r²SCAN predicts that tetragonal BaZr4Si2 (P4/mmm) has a unit-cell volume of 173.0 Å³, a number of formula units Z of 1 and a volume per atom of 24.72 Å³.
r²SCAN gives tetragonal In2Ga3Sb5 (I-4m2) a unit-cell volume of 626.4 Å³, a number of formula units Z of 2 and a volume per atom of 31.32 Å³.
r²SCAN gives monoclinic Mg2CdHg3O6 (C2/m) a unit-cell volume (24 atoms) of 343.3 Å³.
r²SCAN gives Ti4V4N7 (I4/mmm) a unit-cell volume of 291.6 Å³, a number of formula units Z of 2 and a volume per atom of 9.720 Å³.
GGA-PBEsol predicts that cubic BaPbO3 has a unit-cell volume of 78.52 Å³, a number of formula units Z of 1 and a volume per atom of 15.70 Å³.
HSE predicts that orthorhombic MgV4O8 (Imm2) has a unit-cell volume of 290.4 Å³ and a number of formula units Z of 2.
r2SCAN+U predicts that orthorhombic Ti3Ru2Ir3Si2O20 (Cmmm) has a unit-cell volume of 596.4 Å³ and a number of formula units Z of 2.
CHGNet 0.3.0 (machine-learned potential) gives cubic BaMnWSiO6 (F-43m) a unit-cell volume (Z = 4) of 541.2 Å³.
PW91 predicts that trigonal SiSn (P-3m1) has a unit-cell volume of 110.0 Å³ and a number of formula units Z of 2.
GGA-PBEsol gives MnPdPt3Zn3 (Pmmm) a unit-cell volume of 111.9 Å³ and a number of atoms in the cell of 8.
HSE predicts that trigonal InGaSeS (P-3m1) has a unit-cell volume of 226.3 Å³, a number of formula units Z of 2 and a volume per atom of 28.29 Å³.
r2SCAN+U predicts that Li2CaTiO4 (I-42m) has a unit-cell volume of 178.1 Å³ and a number of formula units Z of 2.